r²SCAN+rVV10 run on BaWO₄(001) grown on SiSe₂(110) finished: W_sep = 0.27 J/m², shortest nearest-neighbor distance across the interface = 3.24 Å, potential step due to the interface dipole = 0.43 eV
r²SCAN+rVV10 run on Ir(111) on Hf-ended SrHfO3(101) (orthorhombic perovskite structure) (remark: this method failed a lab check: a work of adhesion's change between two substrates) finished: W_sep = 1.55 J/m², work of adhesion (capped at twice the metal surface energy) = 1.55 J/m², wetting angle θ = 118 deg
r²SCAN+rVV10 run on Pd(100) grown on Y₂BiO₂(101), coincidence cell 4 finished: W_sep = 2.20 J/m², shortest nearest-neighbor distance across the interface = 2.63 Å, contact potential difference (CPD) = 1.60 eV
r²SCAN+rVV10 run on NbSb₂(201̄) grown on ZrMo₂(110) finished: W_sep = 3.11 J/m², shortest nearest-neighbor distance across the interface = 2.72 Å, contact potential difference (CPD) = 0.852 eV
r²SCAN+rVV10 run on bcc W(100) grown on Ni₃Ge(100) finished: W_sep = 5.78 J/m², shortest nearest-neighbor distance across the interface = 2.33 Å, contact potential difference (CPD) = -0.720 eV
r²SCAN+rVV10 run on δ-NbN(100) grown on Sn(100) finished: W_sep = 1.13 J/m², shortest nearest-neighbor distance across the interface = 3.02 Å, contact potential difference (CPD) = -0.91 eV
r²SCAN+rVV10 run on ZnGa₂O₄(100) grown on CuGaO₂(011̄2) finished: W_sep = 1.61 J/m², shortest nearest-neighbor distance across the interface = 1.91 Å, potential step due to the interface dipole = 0.347 eV
r²SCAN+rVV10 run on cubic CdS(110) grown on Pb₂OClF(001), coincidence cell 2 finished: W_sep = 0.608 J/m², shortest nearest-neighbor distance across the interface = 2.24 Å, potential step due to the interface dipole = 0.176 eV
r²SCAN+rVV10 run on Pm-3m SrMg(111) on I41/amd BaCu2O2(100) (remark: this method failed a lab check: work of separation) finished: W_sep = 1.38 J/m²
r²SCAN+rVV10 run on CdAs₂(110) grown on MgF₂(101) finished: W_sep = 0.382 J/m², shortest nearest-neighbor distance across the interface = 2.38 Å, potential step due to the interface dipole = 0.481 eV
r²SCAN+rVV10 run on Pca21 HfO2(110) on P3121 Te(10-10) finished: W_sep = 0.58 J/m², shortest nearest-neighbor distance across the interface = 2.09 Å, potential step due to the interface dipole = -0.29 eV
r²SCAN+rVV10 run on Na₄OI₂(001) grown on Sr₃BiN(100) finished: W_sep = 0.352 J/m², shortest nearest-neighbor distance across the interface = 2.64 Å, potential step due to the interface dipole = 0.204 eV
r²SCAN+rVV10 run on LaOCl(001) grown on tetragonal PbTiO₃(100) finished: W_sep = 0.63 J/m², shortest nearest-neighbor distance across the interface = 2.64 Å, potential step due to the interface dipole = -0.69 eV
r²SCAN+rVV10 run on ZrN(100) grown on BaGeF₆(101̄0) (remark: this method failed a lab check: work of separation) finished: W_sep = 1.70 J/m²
r²SCAN+rVV10 run on NaCl(100) grown on Rb₂PtS₂(001) finished: W_sep = 0.207 J/m², shortest nearest-neighbor distance across the interface = 3.10 Å, potential step due to the interface dipole = 0.442 eV
r²SCAN+rVV10 run on Pm-3m HoTl(111) on P-3m1 PdTe2(0001) finished: W_sep = 2.30 J/m², shortest nearest-neighbor distance across the interface = 2.76 Å, contact potential difference (CPD) = -1.85 eV